r2SCAN meta-GGA run on FeB [I41/amd] finished: Drude plasma energy ħΩ_p = 4.38 eV, vF,rms = 3.82 ×10⁵ m/s, interconnect figure of merit ρλ = 10.5 ×10⁻¹⁶ Ω m², ħω_p,min = 3.14 eV, largest principal value of ωp = 4.88 eV, ρ0λ along the best axis = 8.68 ×10⁻¹⁶ Ω m²
r2SCAN meta-GGA run on Al2 Zn7 [P-31m, no. 162] finished: Drude plasma energy ħΩ_p = 9.36 eV, vF,rms = 13.4 ×10⁵ m/s, interconnect figure of merit ρλ = 7.99 ×10⁻¹⁶ Ω m², ħω_p,min = 8.67 eV, largest principal value of ωp = 9.68 eV, ρ0λ along the best axis = 7.64 ×10⁻¹⁶ Ω m²